InCrFCl2 (P4/mmm) was studied in r²SCAN, where its conventional cell volume equals 104.9 Å³, its number of formula units Z equals 1 and its volume per atom equals 20.98 Å³.
Within GGA-PBEsol, monoclinic AlCd4Ir4B (C2/m) is found to have a cell volume of 325.1 Å³ and a number of atoms in the cell of 20.
tetragonal Ru3Ta2 (I4/mmm) was studied in r²SCAN, where its unit cell volume (10 atoms) equals 156.8 Å³.
Cs2Pb2Te3 (R32) was studied in r²SCAN, where its cell volume (hexagonal axes, 21 atoms) equals 1193 Å³.
Within rev-vdW-DF2, rhombohedral In2ScS4 (R-3m) is found to have a unit cell volume (hexagonal axes, Z = 3) of 508.4 Å³ and a volume per atom of 24.21 Å³.
Within GGA-PBE, monoclinic Cd2Be3Si5P10 (C2) is found to have a unit cell volume of 747.2 Å³, a number of atoms in the cell of 40 and a volume per atom of 18.68 Å³.
Within PBE+U, FeV2O4 (Fd-3m) is found to have a conventional cell volume of 627.2 Å³ and a number of atoms in the cell of 56.
orthorhombic In2Ni5 (Cccm) was studied in HSE12s, where its volume of the conventional unit cell (28 atoms) equals 370.1 Å³ and its volume per atom equals 13.22 Å³.
rhombohedral LiScSSe (R3m) was studied in SevenNet-l3i5 (machine-learned potential), where its unit cell volume (hexagonal axes, 12 atoms) equals 258.2 Å³ and its volume per atom equals 21.52 Å³.
trigonal lithium hexafluorotitanate (Li2TiF6) (P-31m) was studied in SevenNet-0 (machine-learned potential), where its unit-cell volume equals 96.11 Å³, its number of formula units Z equals 1 and its volume per atom equals 10.68 Å³.
Within HISS, monoclinic Hg2Cd4S3Te3 (Cm) is found to have a unit cell volume of 711.9 Å³, a number of atoms in the cell of 24 and a volume per atom of 29.66 Å³.
Within r²SCAN, AlB2-type ScB2 (P6/mmm) is found to have a unit cell volume (Z = 1) of 30.15 Å³.